Computed values

[r²SCAN] rhombohedral Fe8 Sc1 Ta3 (R3m): electrons per atom (filled shells, Sc 3d) = 2.0, band centre from the Fermi level (filled shells, Sc 3d) = -2.24 eV, electrons per atom (filled shells, Ta 5d) = 4.1, band centre from the Fermi level (filled shells, Ta 5d) = -2.61 eV, electrons per atom (filled shells, Fe 3d) = 6.8, band centre from the Fermi level (filled shells, Fe 3d) = -2.69 eV
[GGA-PBEsol] hexagonal Cu1 In3 La3 Rh2 (10-10) surface (P-62m), 6.5-Å-thick slab: density of states within about 0.2 eV of the Fermi level = 0.697 states/eV per atom